With r2SCAN meta-GGA, we obtain for the (111) surface of Ba2Mn2As2O [C2/m] (ending in Mn over Ba) an isotropic surface stress f (tensile positive) of 0.6 N/m. With r2SCAN meta-GGA, we obtain for the (10-10) facet of AlB2-type U2Ti (outermost layer U, subsurface Ti) an isotropic surface stress f (tensile positive) of 1.6 N/m. With r²SCAN+rVV10, we obtain for the (001) facet of Zn2Sn2SbP3 [C2] (outermost layer a half-occupied layer of Sb, subsurface Zn) an isotropic surface stress f (tensile positive) of 2.3 N/m. Calculations on the (210) facet of Ca3GeN [Pm-3m] (outermost layer a half-occupied layer of Ca2N, subsurface CaGe) with r2SCAN meta-GGA yield an isotropic surface stress f (tensile positive) of -0.5 N/m. With r2SCAN meta-GGA, we obtain for the (010) facet of Pb3ZrTi2O9 [Pmm2] (outermost layer a half-occupied layer of PbO, subsurface TiO2, PbO and ZrO2) an isotropic surface stress f (tensile positive) of 1.4 N/m. Calculations on the (101) facet of EuRh2P2 [I4/mmm] (outermost layer a half-occupied layer of Eu, subsurface Rh) with r2SCAN meta-GGA yield an isotropic surface stress f (tensile positive) of -0.8 N/m. Calculations on the (110) facet of NiAsSe [P213] (outermost layer a half-occupied layer of Se, subsurface Ni2AsSe) with r2SCAN meta-GGA yield an isotropic surface stress f (tensile positive) of 1.3 N/m. Calculations on the (0001) surface of Li2CeP2 [P-3m1] (ending in Li over P) with r2SCAN meta-GGA yield an isotropic surface stress f (tensile positive) of 0.3 N/m. With r2SCAN meta-GGA, we obtain for the (001) facet of CaAuGa6 [P4/mmm] (outermost layer a half-occupied layer of Au, subsurface 2 Ga) an isotropic surface stress f (tensile positive) of 2.9 N/m. Calculations on the (100) facet of EuPt4In [F-43m] (outermost layer a half-occupied layer of In, subsurface 2 Pt) with r2SCAN meta-GGA yield an isotropic surface stress f (tensile positive) of 1.3 N/m. Calculations on the (001) facet of La9Ru4In5 [I4/mmm] (outermost layer 4 La, subsurface LaRu4In5) with r2SCAN meta-GGA yield an isotropic surface stress f (tensile positive) of 1.8 N/m. Calculations on the (10-11) facet of B35 CoSn (outermost layer a half-occupied layer of Co, subsurface Sn) with r2SCAN meta-GGA yield an isotropic surface stress f (tensile positive) of 0.8 N/m. With r2SCAN meta-GGA, we obtain for the (110) facet of cubic Laves phase LaAl2 [Fd-3m] (outermost layer a half-occupied layer of Al, subsurface LaAl) an isotropic surface stress f (tensile positive) of 1.0 N/m. With r2SCAN meta-GGA, we obtain for the (010) facet of LiRuO2 [Pnnm] (outermost layer a half-occupied layer of O, subsurface LiRu) an isotropic surface stress f (tensile positive) of -2.3 N/m. Calculations on the (11-1) facet of MnFe(BO3)2 [P-1] (outermost layer 2 O, subsurface MnFeB2O2) with r²SCAN+U yield an isotropic surface stress f (tensile positive) of 3.7 N/m. With r2SCAN meta-GGA, we obtain for the (001) facet of SrCu4SbP2 [P4/mmm] (outermost layer a half-occupied layer of Sr, subsurface P) an isotropic surface stress f (tensile positive) of -0.2 N/m.